GaCrWO6 in No. 102
functional: r²SCAN with spin–orbit coupling
magnetic anisotropy constant: -0.046 MJ/m³
magnetic anisotropy energy: -0.027 meV per magnetic atom

Sc7Te in No. 63
functional: r²SCAN
shear modulus: 37.9 GPa
Young's modulus: 94.4 GPa
Poisson ratio: 0.24
density: 3.76 g/cm³
hydrostatic bulk modulus: 61.3 GPa
universal anisotropy index: 0.20

SrGaSb in No. 156
functional: BEEF-vdW
remark: without LO-TO splitting
highest zone-center phonon: 158 cm-1

KAlTaN3 in No. 9
functional: HSE
computed least direct gap: 3.48 eV
computed band gap with spin-orbit coupling: 3.47 eV

C11H14Cl2F4N2OOs in No. 2, Os-189 Moessbauer spectrometry
functional: r²SCAN+rVV10
mean isomer shift against a source of ¹⁸⁹Ir: 1.18 mm/s

TiFe2Co in F-43m
functional: r²SCAN
nearest neighbours (Fe–Fe): 2.52 Å
nearest neighbours (Ti–Co): 2.52 Å
nearest neighbours (Ti–Fe): 2.52 Å

manganese metavanadate (MnV2O6) in No. 162
functional: r²SCAN+U shifted to the HSE06 gap
computed onset above band gap: 0.03 eV
onset of direct absorption at 10 per μm: 1.82 eV
direct absorption at 589 nm: 53 per μm
efficiency of an ideal solar cell 0.5 μm thick by direct absorption: 28.6 %

ZnAl2GeN4 in No. 31, temperature: 300
functional: HSE
lattice thermal conductivity in its best direction at 300 K by the Boltzmann equation in HSE06: 76.31 W/(m K)
mean lattice thermal conductivity with one isotope of each element at 300 K by the Boltzmann equation in HSE06: 77.20 W/(m K)
share of the heat-carrying phonons' scattering that is by four-phonon collisions at 300 K by the Boltzmann equation in HSE06: 2.7 %
free path beyond which half of the heat is carried at 300 K by the Boltzmann equation in HSE06: 575.5 nm
lattice thermal conductivity along a at 300 K by the Boltzmann equation in HSE06: 76.11 W/(m K)
lattice thermal conductivity along b at 300 K by the Boltzmann equation in HSE06: 63.99 W/(m K)

YCu4Si3 in No. 123
functional: r²SCAN
states at the Fermi level per eV per atom of its element (Y 4d): 0.50
states at the Fermi level per eV per atom of its element (Cu 3d): 0.12
states at the Fermi level per eV per atom of its element (Si 3p): 0.34

BaIn3Ga in No. 107
functional: r²SCAN
remark: metallic, and in good metals electrons carry most of the heat
bulk over shear modulus: 1.80
longitudinal sound speed: 3.38 km/s
transverse sound speed: 1.91 km/s
mean sound speed: 2.13 km/s
Debye temperature: 208 K
minimum lattice thermal conductivity: 0.43 W/(m K)

Mg2Zn3Ge in No. 166
functional: r²SCAN
permittivity at 633 nm (ε1): -23
permittivity at 633 nm (ε2): 26

cubic spinel zinc indate, In_Zn, Δμ at the growth limit of lowest defect ΔHf
functional: r²SCAN with HSE06 band edges
remark: further charges may be stable; Its formation energy is below zero at every Fermi level, so either the crystal takes up this defect in bulk, or a competing phase that would limit it isn't listed
formation energy with Fermi level at valence band top (charge +1): -3.04 eV

LiAu2Ga2 in No. 59
functional: r²SCAN+rVV10
magnetic moment: 0.0 μB/atom

tin(II) hydrogen phosphate (SnHPO4) in No. 14, Cl_O, Wyckoff 4e, x = 0.49, y = 0.08, z = 0.77
functional: HSE
transition level above valence band (+1/-1): 2.49 eV
transition level below conduction band (+1/-1): 1.96 eV

Nb2NiSi2 in No. 71
functional: r²SCAN
states at the Fermi level: 0.24 per eV per atom

NaCa2LaS4 in P2/m
functional: r²SCAN
field gradient Vzz (Na): -0.051 ×10²¹ V/m²
field gradient's asymmetry (Na): 0.26
quadrupole coupling size (Na): 0.129 MHz
highest NQR line (Na): 0.065 MHz
field gradient Vzz (La): -6.63 ×10²¹ V/m²
field gradient's asymmetry (La): 0.06

La3BiO4Se3 in Amm2
functional: r²SCAN
remark: elastically unstable
density: 6.71 g/cm³

Cs2UBr6 in Fm-3m
functional: GGA-PBEsol
remark: doubtful
density of states within about 0.4 eV of the Fermi level: 0.838 states/eV per atom
spin polarisation near the Fermi level: 99.76 %

EuAmZrVO6 in No. 8
functional: r²SCAN+U
states at Fermi level with spin-orbit coupling: 0.99 per eV per atom

Fr2NaTbI6 in No. 225
functional: r²SCAN+rVV10
formation energy: -1.7 eV/atom

MnTa2Se4 in C2/m
functional: r²SCAN
remark: without LO-TO splitting
highest zone-center phonon: 268 cm-1

cubic HfO2(111) with a trigonal SnS2(0001) overlayer
functional: r²SCAN+rVV10
work of separation: 0.45 J/m²
shortest distance across: 3.23 Å
interface dipole: -0.57 eV

Cr3Ga contact on Si(001)
functional: r²SCAN with HSE06 band edges
remark: this method failed its lab check
electron barrier: 0.55 eV
hole barrier: 0.57 eV

FePt7Cu4 in C2/m
functional: r²SCAN
nearest neighbours (Fe–Pt): 2.61 Å
nearest neighbours (Cu–Cu): 2.64 Å
nearest neighbours (Pt–Cu): 2.64 Å

NaCdCl3 in R-3
functional: r²SCAN+rVV10
computed least direct gap: 4.57 eV

Sr4Mn3O8Cl2 in No. 139
functional: r²SCAN+U and HSE06
highest polar longitudinal frequency: 707 cm-1

rock-salt KF(100) with a monoclinic HfZrO4(001) [ferroelectric hafnia (100)] overlayer
functional: r²SCAN+rVV10
work of separation: 0.92 J/m²
shortest distance across: 2.18 Å
interface dipole: 2.56 eV

Ca3ScMg4 in No. 123
functional: r²SCAN
interband ε2 (0.5 eV): 45
interband ε2 (0.75 eV): 22
interband ε2 (1 eV): 18
interband ε2 (1.25 eV): 13
interband ε2 (1.5 eV): 10
interband ε2 (2 eV): 9.1

In4As3P in Pmm2, Mg on In's site, site 1b at 0 0.5 0.02, in the growth that favours it most
functional: r²SCAN+rVV10 with HSE06 band edges
formation energy with Fermi level at valence band top (charge 0): 0.93 eV
formation energy with Fermi level at valence band top (charge -1): 0.95 eV

SrPtAuBi2 in P21/m
functional: r²SCAN+rVV10
field gradient Vzz (Sr): 1.13 ×10²¹ V/m²
field gradient's asymmetry (Sr): 0.66
quadrupole coupling size (Sr): 8.31 MHz
highest NQR line (Sr): 1.34 MHz

rutile zinc difluoride
functional: LDA
highest phonon at Γ with LO-TO splitting: 534 cm⁻¹

spinel zinc chromite
functional: GGA-PBE
static dielectric constant: 11